Simulation summary

| compound | symmetry | method | result | expt. |
|---|---|---|---|---|
| GaGeI3 | Cmcm | r2SCAN+rVV10 | convex hull distance ΔE_hull 155 meV per atom; cohesive energy of the solid 2.57 eV atom⁻¹; crystallographic density D_x 5.16 g/cm³; formation enthalpy with spin-orbit coupling -0.266 eV atom⁻¹ | - |
| LiGaZrCl6 | P-31c | r2SCAN+rVV10 | convex hull distance ΔE_hull 36 meV per atom; cohesive energy of the solid 3.91 eV atom⁻¹; crystallographic density D_x 2.76 g/cm³ | - |
| Au3SbS3 | P21/c | r2SCAN+rVV10 | convex hull distance ΔE_hull 40 meV per atom; cohesive energy of the solid 3.46 eV atom⁻¹; crystallographic density D_x 8.75 g/cm³; formation enthalpy with spin-orbit coupling -0.095 eV atom⁻¹ | - |
| monoclinic BaMn(PO4)F2 | P21/c, #14 | r2SCAN+U | convex hull distance ΔE_hull 0.0 meV per atom; crystallographic density D_x 4.56 g/cm³ | - |
| C2H7N4O5PZn | P21/c | r2SCAN+rVV10 | convex hull distance ΔE_hull 14 meV per atom; cohesive energy of the solid 4.52 eV atom⁻¹; crystallographic density D_x 2.51 g/cm³ | - |
| orthorhombic Na2TiCl4 | Pbam, #55 | r2SCAN+U | convex hull distance ΔE_hull 7 meV per atom; crystallographic density D_x 2.44 g/cm³ | - |
| monoclinic Rb3KTl2F6 | C2/m, #12 | r²SCAN | convex hull distance ΔE_hull 20 meV per atom; cohesive energy of the solid 3.57 eV atom⁻¹; crystallographic density D_x 5.27 g/cm³; formation enthalpy with spin-orbit coupling -2.500 eV atom⁻¹ | - |
| monoclinic Cs3RbAu2P2 | Pm, #6 | r2SCAN+rVV10 | convex hull distance ΔE_hull 5 meV per atom; cohesive energy of the solid 2.81 eV atom⁻¹; crystallographic density D_x 5.92 g/cm³; formation enthalpy with spin-orbit coupling -0.576 eV atom⁻¹ | - |
| tetragonal SrBiS2F | P4/nmm, #129 | r2SCAN+rVV10 | convex hull distance ΔE_hull 0.0 meV per atom; cohesive energy of the solid 4.33 eV atom⁻¹; crystallographic density D_x 5.58 g/cm³; formation enthalpy with spin-orbit coupling -1.969 eV atom⁻¹ | - |
| hexagonal Fr3Fe2Cl9 | P63/mmc, #194 | r2SCAN+U+rVV10 | convex hull distance ΔE_hull 0.0 meV per atom; crystallographic density D_x 4.42 g/cm³; formation enthalpy with spin-orbit coupling -1.666 eV atom⁻¹ | - |
| monoclinic MgMoF5 | P21/c, #14 | r2SCAN+U | convex hull distance ΔE_hull 75 meV per atom; crystallographic density D_x 3.84 g/cm³ | - |
| C10H20N4O6 | P21/c | r2SCAN+rVV10 | convex hull distance ΔE_hull 135 meV per atom; cohesive energy of the solid 4.47 eV atom⁻¹; crystallographic density D_x 1.50 g/cm³ | - |
| orthorhombic lead sulfite | Pnma, #62 | r²SCAN | convex hull distance ΔE_hull 98 meV per atom; cohesive energy of the solid 4.26 eV atom⁻¹; crystallographic density D_x 6.43 g/cm³; formation enthalpy with spin-orbit coupling -1.325 eV atom⁻¹ | density 6.468 g/cm³, formation enthalpy -657 kJ/mol (298.15 K) |
| trigonal TlCrTeO6 | P-31c, #163 | r²SCAN | convex hull distance ΔE_hull 0.0 meV per atom; cohesive energy of the solid 4.18 eV atom⁻¹; crystallographic density D_x 7.35 g/cm³; formation enthalpy with spin-orbit coupling -1.398 eV atom⁻¹ | - |
| triclinic Ce4MgTi3O12 | P-1, #2 | r2SCAN+U | convex hull distance ΔE_hull 0.0 meV per atom; crystallographic density D_x 6.22 g/cm³ | - |
| α-Li3CrF6 | - | r2SCAN+U | convex hull distance ΔE_hull 0.0 meV per atom; crystallographic density D_x 3.14 g/cm³ | - |
| orthorhombic AlCrS3 | Cmc21, #36 | r2SCAN+rVV10 | convex hull distance ΔE_hull 13 meV per atom; cohesive energy of the solid 4.49 eV atom⁻¹; crystallographic density D_x 3.01 g/cm³ | - |
| rhombohedral lithium niobite | R3m, #160 | r²SCAN | convex hull distance ΔE_hull 26 meV per atom; cohesive energy of the solid 6.00 eV atom⁻¹; crystallographic density D_x 5.69 g/cm³ | - |
| rhombohedral Na3Rh3SnO8 | R-3m, #166 | r²SCAN | convex hull distance ΔE_hull 41 meV per atom; cohesive energy of the solid 4.45 eV atom⁻¹; crystallographic density D_x 5.85 g/cm³; formation enthalpy with spin-orbit coupling -1.414 eV atom⁻¹ | - |
| monoclinic Na2CdO2 | P21/c, #14 | r²SCAN | convex hull distance ΔE_hull 37 meV per atom; cohesive energy of the solid 3.09 eV atom⁻¹; crystallographic density D_x 4.17 g/cm³ | - |
| triclinic Zr2ON2 | P1, #1 | r²SCAN | convex hull distance ΔE_hull 0.0 meV per atom; cohesive energy of the solid 7.16 eV atom⁻¹; crystallographic density D_x 5.76 g/cm³ | - |
| monoclinic Li2Ag2HgF6 | C2/m, #12 | r²SCAN | convex hull distance ΔE_hull 68 meV per atom; cohesive energy of the solid 3.28 eV atom⁻¹; crystallographic density D_x 6.24 g/cm³; formation enthalpy with spin-orbit coupling -1.940 eV atom⁻¹ | - |
| orthorhombic Ba2Sn3Sb6 | Pnma, #62 | r2SCAN+rVV10 | convex hull distance ΔE_hull 0.0 meV per atom; cohesive energy of the solid 3.40 eV atom⁻¹; crystallographic density D_x 6.11 g/cm³; formation enthalpy with spin-orbit coupling -0.525 eV atom⁻¹ | - |
| monoclinic Cs3NpCl6 | C2/m, #12 | r2SCAN+rVV10 | convex hull distance ΔE_hull 47 meV per atom; cohesive energy of the solid 3.92 eV atom⁻¹; crystallographic density D_x 3.66 g/cm³; formation enthalpy with spin-orbit coupling -2.380 eV atom⁻¹ | - |